At the r²SCAN+rVV10 level, amorphous Si88P7Al5 oxide (remark: a learned potential made the glass) shows a density of 2.278 g/cm³, a Young's modulus of 69.709 GPa, a mean coordination of the cations of 4.015, a mean bond length of 1.621 Å and a formation energy of -2.916 eV/atom.
According to HSE06 with spin–orbit coupling, conduction-band electrons in AsO2 (Pnma, orthorhombic) has a highest power factor over relaxation time (300 K) of 11 ×10¹⁰ W/(m K² s), a highest power factor over relaxation time (600 K) of 25 ×10¹⁰ W/(m K² s) and a highest power factor over relaxation time (900 K) of 38 ×10¹⁰ W/(m K² s).
At the r²SCAN level, SrAgP2O7 (P21/c) shows a mean Bader basin volume (Ag) of 15.8 Å³, a mean Bader basin volume (Sr) of 17.1 Å³, a mean Bader basin volume (P) of 2.8 Å³ and a mean Bader basin volume (O) of 15.3 Å³.
According to r²SCAN, GaPd8Sb2 (C2/m, monoclinic) has a states at the Fermi level of 0.36 per eV per atom.
At the r²SCAN level, full-Heusler Fe2GeMn shows a mean Bader charge (Fe) of 0.00 e, a mean Bader charge (Mn) of 0.41 e and a mean Bader charge (Ge) of -0.40 e.
At the r²SCAN level, Na2O12Te4W (C2/c, monoclinic) shows an energy above hull of 0.0 meV/atom, a cohesive energy of 4.35 eV/atom, a density of 5.67 g/cm³ and a formation energy with spin-orbit coupling of -1.530 eV/atom. Experiment gives it a density of 5.66 g/cm³ (X-ray density, X-ray diffraction).
At the r²SCAN shifted to the HSE06 gap level, Cr4InNiS8 (F-43m, cubic) shows a refractive index at long wavelengths of 3.08, an electronic permittivity of 9.50, a refractive index at 589 nm of 3.23, an onset of direct absorption at 1 per μm of 1.67 eV, a theoretical onset above band gap of 0.13 eV and an onset of direct absorption at 10 per μm of 1.92 eV.
At the r²SCAN+rVV10 level, forsterite (Mg2O4Si) shows an energy of formation of -3.14 eV per atom. As measured, it has a formation enthalpy of -2170.4 kJ/mol (forsterite, 298.15 K).
At the r²SCAN+rVV10 level, non-crystalline SiGeCaOx (Si:Ge:Ca = 56:36:8) (remark: a learned potential made the glass; this method failed its lab check; its conductivities tend to be low) shows a Allen-Feldman thermal conductivity (600 K) of 0.830 W/(m K).
At the r²SCAN level, Fe2Pd (Fd-3m, cubic) shows a bulk modulus of 173 GPa.
According to r²SCAN+U, La7Mo7O30 (R3, rhombohedral) has a volume of 13.2 Å³ per atom.
According to r²SCAN, PtS2SeY4 (P2/m, monoclinic) has an electrons per atom (filled shells, S 3p) of 4.7 and a band centre from the Fermi level (filled shells, S 3p) of -5.10 eV.
According to r²SCAN, Er5Si3 (P63/mcm) has a plasma energy of 1.9 eV, a root mean square Fermi speed of 0.27 ×10⁶ m/s, a states of both spins at Fermi level of 0.47 per eV per atom, an electron phonon coupling lambda of 0.30, a transport electron phonon coupling of 0.37 and a phonon energy below which half of the transport coupling lies of 10 meV.
According to r²SCAN, Al2Ga2S2Se3Te (P1, triclinic) has a density of 4.054 g/cm³, a mean distance to the nearest neighbour of 2.313 Å, a lattice constant a of 6.656 Å, a lattice constant b of 6.791 Å, a lattice constant c of 6.802 Å and a mean distance from Se to its 3 nearest neighbours of 2.454 Å.
At the r²SCAN+U shifted to the HSE06 gap level, FeCr2V3(PO4)6 (P1) shows a refractive index at long wavelengths of 1.84, an electronic permittivity of 3.38, a refractive index at 589 nm of 1.91, a birefringence at long wavelengths of 0.076, a birefringence at 589 nm of 0.075 and an onset of direct absorption at 1 per μm of 2.42 eV.
According to r²SCAN, CdN2W (P63/mmc, hexagonal) has a bulk modulus of 220 GPa.
At the r²SCAN with spin–orbit coupling level, DyLi3Sb2 (P-3m1, trigonal) (remark: The undoped crystal's own electrons and holes change the coefficient by 10 μV/K or more up to 10¹⁹ per cm³ at 300 K, up to 10²⁰ at 600 K and up to 10²⁰ at 900 K, and the second set's often at heavier doping and lower temperature too. Those values, of which some even have their sign reversed, hang on the overlap, and on giving electrons and holes the same relaxation time. r2SCAN can close a real gap. In the DFT code and without spin-orbit coupling, HSE06 gives these bands a gap of 0.12 eV) shows a undoped conductivity over relaxation time (a, 300 K) of 3.6 ×10¹⁸ per Ω m s, a undoped conductivity over relaxation time (a, 600 K) of 6.0 ×10¹⁸ per Ω m s, a undoped conductivity over relaxation time (a, 900 K) of 9.8 ×10¹⁸ per Ω m s, a undoped conductivity over relaxation time (c, 300 K) of 6.8 ×10¹⁸ per Ω m s, a undoped conductivity over relaxation time (c, 600 K) of 10 ×10¹⁸ per Ω m s and a undoped conductivity over relaxation time (c, 900 K) of 14 ×10¹⁸ per Ω m s.
At the r²SCAN+rVV10 with HSE06 band edges level, an As self-interstitial in orpiment (As2S3) (optimal growth conditions for forming the defect) (remark: further charges may be stable; From another starting structure this defect rearranged the whole cell, so a lower form exists, its energies are upper limits, and its levels may be wrong) shows a formation energy with Fermi level in mid gap of 2.10 eV.
According to r²SCAN+rVV10 shifted to the HSE06 gap, CsFeP2S7 (C2, monoclinic) has a theoretical onset above band gap of 0.07 eV, an onset of direct absorption at 10 per μm of 2.48 eV, a direct absorption at 589 nm of 0.00 per μm and an efficiency of an ideal solar cell 0.5 μm thick by direct absorption of 17.1 %.
According to HSE, H3SiTe (P-1, triclinic) has a theoretical least direct gap of 0.55 eV, a theoretical band gap with spin-orbit coupling of 0.52 eV and a theoretical least direct gap with spin-orbit coupling of 0.54 eV.
At the r²SCAN level, orthoenstatite-type GeMgO3 shows a mean phonon frequency (Mg) of 321 cm-1, a mean phonon frequency (Ge) of 302 cm-1 and a mean phonon frequency (O) of 487 cm-1.
According to r²SCAN+rVV10, Cl6KNp (R-3, rhombohedral) has an electrons per atom (filled shells, K 3p) of 6.0, a band centre from the valence band top (filled shells, K 3p) of -12.31 eV, an electrons per atom (filled shells, Np 6d) of 2.4, an electrons per atom (filled shells, Np 5f) of 3.8, a band centre from the valence band top (filled shells, Np 5f) of -1.17 eV and an electrons per atom (filled shells, Cl 3p) of 5.3.
At the r²SCAN with HSE06 band edges level, V on Sc's site in Sc(TeO3)F (Pnna) (site 4d at 0.07 0.25 0.25, in the growth that favours it most) shows a formation energy with Fermi level at valence band top (charge 0) of 0.94 eV and a formation energy with Fermi level at valence band top (charge -1) of 4.26 eV.
According to r²SCAN+D3(BJ), Se10Ti4Zr (P-3m1, trigonal) (at a pressure of 1 GPa) has a theoretical band gap of 0.00 eV.